cubic Mo1 Sc1 (Pm-3m); r²SCAN; magnetic moment 0.00 μB/formula unit